First-principles data

Q: What does r²SCAN give for InAl (#166)?
A: The unit-cell volume (hexagonal axes, 6 atoms) is 128.0 Å³.

Q: What does GGA-PBEsol give for Cs2PbCl3I3 (R3m)?
A: The unit cell volume (hexagonal axes, 27 atoms) is 1047 Å³.

Q: What does LDA give for HfPd2In (P4/mmm)?
A: The unit cell volume is 68.98 Å³ and the number of formula units Z is 1.

Task: estimate the r²SCAN result for Cs3NaRe6(CN)6S8 (#53).
Answer: unit cell volume 1357 Å³ and number of atoms in the cell 60

Task: estimate the MACE-MPA-0 (machine-learned potential) result for PtCoAl (I4mm).
Answer: unit-cell volume 78.79 Å³ and number of atoms in the cell 6

Task: estimate the SevenNet-0 (machine-learned potential) result for Zr3TeSe2 (R32).
Answer: unit-cell volume (hexagonal axes) 393.5 Å³ and number of atoms in the cell 18

Task: estimate the r²SCAN result for zinc-blende iron monoarsenide.
Answer: cell volume V (8 atoms) 169.0 Å³ and volume per atom 21.13 Å³

Q: What does HSE06 give for tetragonal strontium molybdate(VI)?
A: The volume of the unit cell is 354.0 Å³ and the number of atoms in the cell is 24.

Q: What does PET-OMat-S+D3(BJ) (machine-learned potential) give for C23H12F3NO6S4 (#2)?
A: The volume of the unit cell (98 atoms) is 1102 Å³.

Task: estimate the r²SCAN result for TlCu4S3 (#123).
Answer: conventional cell volume 139.7 Å³, number of atoms in the cell 8 and volume per atom 17.47 Å³

Q: What does HSE06 give for trisilver arsenide (#59)?
A: The unit cell volume (Z = 2) is 143.9 Å³.

Q: What does GFN1-xTB (tight binding) give for MgGa2O4 (R3m)?
A: The unit cell volume (hexagonal axes) is 454.4 Å³, the number of formula units Z is 6 and the volume per atom is 10.82 Å³.

Task: estimate the r²SCAN result for Pb2FeNbO6 (#225) (remark: not the ground state).
Answer: volume of the conventional unit cell 511.6 Å³ and number of formula units Z 4

Q: What does PBE+U give for GdNi5Pb (P63/mmc)?
A: The cell volume V is 418.3 Å³ and the number of formula units Z is 4.

Q: What does PET-OMAD-S (machine-learned potential) give for RbKMg2Sb2 (#99)?
A: The volume of the conventional unit cell (6 atoms) is 192.8 Å³ and the volume per atom is 32.13 Å³.

Task: estimate the r²SCAN result for Tl2O3 (Ia-3).
Answer: volume of the conventional unit cell (Z = 16) 1195 Å³ and volume per atom 14.94 Å³

Task: estimate the r²SCAN result for lanthanum oxide bromide (#129).
Answer: cell volume V (6 atoms) 131.1 Å³

Q: What does r²SCAN give for B19 WIr?
A: The cell volume is 59.80 Å³ and the number of formula units Z is 2.

Task: estimate the GGA-PBEsol result for L10 VPt.
Answer: cell volume 27.67 Å³, number of atoms in the cell 2 and volume per atom 13.83 Å³

Task: estimate the GGA-PBEsol result for SnGe (#51).
Answer: conventional cell volume 115.5 Å³ and number of formula units Z 2

Task: estimate the r2SCAN+rVV10 result for lead sulphate (#31).
Answer: unit-cell volume 173.9 Å³ and number of formula units Z 2

Q: What does PET-OMat-S (machine-learned potential) give for CaFeIrP2 (I-4m2)?
A: The volume of the unit cell (10 atoms) is 154.2 Å³.

Q: What does HSE06 give for Li2Ca2SbBi (#187)?
A: The conventional cell volume is 152.5 Å³ and the number of formula units Z is 1.

Task: estimate the r²SCAN result for Sr2RuNbO6 (#123).
Answer: conventional cell volume (Z = 1) 127.4 Å³